Simulation summary

## Mn3O4F2 (space group P21/c)
r²SCAN+U results
stiffness matrix element C11: 208 GPa
stiffness matrix element C12: 120 GPa
stiffness matrix element C13: 129 GPa
stiffness matrix element C22: 185 GPa
stiffness matrix element C23: 120 GPa
stiffness matrix element C33: 279 GPa

## melt-quenched amorphous O-Ge (33.3 at.% Ge, balance O), C substitutional on Ge, site-to-site average
HSE results
remark: this method failed its lab check; a learned potential made the glass; the carrier often lies away from the defect
charge-state transition level (-2/-1) referenced to the VBM: 3.99 eV
charge-state transition level (-2/-1) under the CBM: 1.25 eV
charge-state transition level (-2/0) referenced to the VBM: 4.94 eV
charge-state transition level (-2/0) under the CBM: 0.29 eV